DFT results

zinc-blende CdTe [F-43m, cubic], 2 GPa
functional: DFT (PBEsol)
computed smallest direct gap: 0.801 eV
measured: CdTe (F-43m) at ambient pressure: band gap = 1.56 eV (bulk)

Sb<sub>2</sub>S<sub>3</sub> [R-3m, rhombohedral]
functional: PW91
computed smallest direct gap: 0.210 eV
measured: Sb2S3 (Pnma): smallest direct gap = 1.72 eV (single crystal, optical absorption)